Calculated properties

## FeAsO4 (space group P3121)
r²SCAN+U results
mean spins with what they induce (Fe): 5 μB

## Sc2Au3In5 (space group Cmc21)
DFT-r2SCAN results
states at the Fermi level: 0.32 per eV per atom

## Fm-3m NdSb(100) on P42/mnm SnO2(100)
r²SCAN+rVV10 results
remark: this method failed a lab check: work of separation
work of separation: 0.967 J/m²

## Hf4Ni4AlGaSb2 (space group I-4)
HLE17 results
remark: doubtful: the gap is so narrow that the bands may be inverted
hole mass (harmonic mean over directions): 0.817 m_e

## MgCdSi2As4 (space group I-4)
DFT-r2SCAN results
mean longitudinal polar phonon: 34 meV

## YScPtAu (space group P4mm)
DFT-r2SCAN results
width of hyperbolic range: 0.00 eV
mean interband ε2 from 800 to 2500 nm: 16

## SrGaH5 (space group Pnma), 300 K
DFT-r2SCAN results
isochoric heat capacity: 1.71 MJ/(m³ K)

## Ta4Rh5Ir (space group P-1)
DFT-r2SCAN results
plasma frequency: 3.29 eV
rms Fermi velocity: 3.02 ×10⁵ m/s
resistivity times mean free path: 15.6 ×10⁻¹⁶ Ω m²
lowest plasma frequency: 2.94 eV
highest plasma frequency: 3.72 eV
resistivity times mean free path along best axis: 12.6 ×10⁻¹⁶ Ω m²

## film of Mg(0001) (P63/mmc) on LaB6(111) (Pm-3m)
r²SCAN+rVV10 results
work of separation: 1.16 J/m²
shortest distance across: 2.40 Å
contact potential: 0.0310 eV

## RhCo7 (space group P-6m2), Co-site Al (site 1 of 3), sublattice concentration 1/21
DFT-r2SCAN results
density of states within about 0.4 eV of the Fermi level: 0.832 states/eV per atom
spin polarisation near the Fermi level: -60.65 %
net spin moment of the cell: 36.76 μB
largest spin moment on one atom: 1.852 μB

## VIr5Al4 (space group P4/mmm)
DFT-r2SCAN results
formation energy: -0.94 eV per atom

## TiGe2O6 (space group C2/c), 600 K
DFT-r2SCAN results
lattice thermal conductivity: 1.9 W/(m K)
isotopically pure lattice thermal conductivity: 1.9 W/(m K)
lattice thermal conductivity in 100 nm grains: 1.8 W/(m K)
lattice thermal diffusivity: 0.64 mm²/s
isochoric heat capacity: 2.89 MJ/(m³ K)
heat capacity weighted anharmonic linewidth percent of frequency: 6.8

## CsScSn2Cl8 (space group P-3)
r²SCAN+rVV10 results
electrons per atom (filled shells, Cs 5p): 6.0
band centre from the valence band top (filled shells, Cs 5p): -6.58 eV
electrons per atom (filled shells, Sc 3d): 1.5
electrons per atom (filled shells, Sn 5s): 1.9
band centre from the valence band top (filled shells, Sn 5s): -4.18 eV
electrons per atom (filled shells, Sn 5p): 1.3

## Li5Mn2CrO8 (space group C2/m)
DFT-HSE06 results
computed band gap: 2.40 eV

## ZnMnGa4Se8 (space group P-4)
r²SCAN+rVV10 results
electron density of states mass: 0.25 m_e
effective density of conduction states at 300 K: 3.1e+18 per cm³
distance to the next conduction band of its spin: 0.33 eV
hole mass: 1.9 m_e
hole density of states mass: 4.8 m_e
effective density of valence states at 300 K: 2.6e+20 per cm³

## YCo3O6 (space group C2/m), Co vacancy, 2d site at (0, 0.5, 0.5)
r²SCAN with HSE06 band edges results
remark: further charges may be stable
relaxation energy (electron capture at charge 0): 0.24 eV
mean phonon energy (electron capture at charge 0): 66 meV
lower bound on the Huang Rhys factor (electron capture at charge 0): 3.7